Calculated properties

Na2Cu2ZrS4 [C2/m, no. 12]
functional: SevenNet-0 (machine-learned potential)
conventional cell volume: 338.6 Å³
number of formula units Z: 2